DFT results

DFT (r2SCAN) gives Pt12 Ti3 V1 (P4/mmm) a volume of the unit cell of 240.5 Å³ and a number of formula units Z of 1.

r2SCAN+SOC predicts that B8 Ca1 Mg1 Nb2 (Immm) has a unit cell volume of 240.0 Å³, a number of atoms in the cell of 24 and a volume per atom of 10.00 Å³.

rev-vdW-DF2 gives H4 Pb1 (I-43m) (remark: doubtful: two programs disagree under rev-vdW-DF2) a unit cell volume (10 atoms) of 181.2 Å³ and a volume per atom of 18.12 Å³.

MS2 gives Li3Bi (P63/mmc) a unit cell volume of 163.0 Å³, a number of formula units Z of 2 and a volume per atom of 20.37 Å³.

DFT (r2SCAN) predicts that Cs1 Mg1 Pb1 Rb1 (P21/m) has a volume of the unit cell of 372.6 Å³ and a number of formula units Z of 2.

r2SCANh gives Cd1 O32 Te8 Zn7 (C2) a conventional cell volume (96 atoms) of 1081 Å³.

DFT (PBEsol) gives TiTaSi2 (P4/mmm) a unit cell volume of 65.26 Å³ and a number of atoms in the cell of 4.

r2SCAN+D3(BJ)+SOC gives In1 N6 Sc4 Y1 (C2/m) a conventional cell volume (24 atoms) of 288.3 Å³.

PET-OMAD-S (machine-learned potential) predicts that Cl3 Li1 Na2 O3 W1 (R3) has a unit cell volume (hexagonal axes) of 511.4 Å³, a number of formula units Z of 3 and a volume per atom of 17.05 Å³.

r2SCAN+D3(BJ) gives Hf3ZrS8 (R-3m) a unit cell volume (hexagonal axes) of 821.7 Å³ and a number of formula units Z of 3.

hybrid DFT (HSE06) gives MgGa2SiAs4 (I-42m) a volume of the unit cell of 371.0 Å³ and a number of atoms in the cell of 16.

PET-OMat-S (machine-learned potential) predicts that Mg2 Mn1 Sc2 (I4/mmm) has a volume of the conventional unit cell of 205.3 Å³, a number of formula units Z of 2 and a volume per atom of 20.53 Å³.

rVV10 predicts that aluminum monosulfide (P63/mmc) has a unit cell volume (8 atoms) of 177.5 Å³.

DFT (r2SCAN) gives diamond-structure lead a unit-cell volume of 333.1 Å³ and a number of atoms in the cell of 8.

rev-vdW-DF2 gives A15 Zr3Sn (Pm-3n) a unit cell volume (8 atoms) of 176.0 Å³ and a volume per atom of 22.00 Å³.

r2SCAN+rVV10 gives Cl2 Lu2 Pb1 (R-3m) a volume of the conventional unit cell (hexagonal axes, Z = 3) of 406.7 Å³ and a volume per atom of 27.12 Å³.